## Mn3O4 (I41/amd)
DFT (PBEsol) results
volume of the conventional unit cell: 300.7 Å³
number of formula units Z: 4

## C11H15ClN2O3S (P-1)
r2SCAN+rVV10 results
volume of the conventional unit cell: 620.4 Å³
number of atoms in the cell: 66

## zinc blende GaP
r2SCAN meta-GGA results
volume of the conventional unit cell: 162.0 Å³
number of atoms in the cell: 8
volume per atom: 20.25 Å³

## ThP2O7 (P21)
r2SCAN meta-GGA results
volume of the conventional unit cell (80 atoms): 1386 Å³
volume per atom: 17.33 Å³

## NaCu2AsSe4 (P-42m)
r2SCAN meta-GGA results
volume of the conventional unit cell (8 atoms): 193.0 Å³

## cubic perovskite PbMoO3
r2SCAN meta-GGA results
volume of the conventional unit cell (5 atoms): 63.33 Å³

## C4H12Pb (Pnma)
rVV10 results
volume of the conventional unit cell: 672.8 Å³
number of formula units Z: 4
volume per atom: 9.894 Å³

## Ga4N3As (P3m1)
r2SCAN meta-GGA results
volume of the conventional unit cell: 110.8 Å³
number of atoms in the cell: 8
volume per atom: 13.85 Å³

## Ca4SeSF4 (Cmmm)
HSE06 hybrid DFT results
volume of the conventional unit cell: 343.2 Å³
number of formula units Z: 2
volume per atom: 17.16 Å³

## Tl2MnSiTe4 (I-42m)
SevenNet-l3i5 (machine-learned potential) results
volume of the conventional unit cell: 520.2 Å³
number of atoms in the cell: 16

## chalcopyrite AgAlTe2
r2SCAN meta-GGA results
volume of the conventional unit cell (16 atoms): 491.7 Å³

## NbAl3 (Cmmm)
DFT (PBEsol) results
volume of the conventional unit cell: 129.1 Å³
number of formula units Z: 2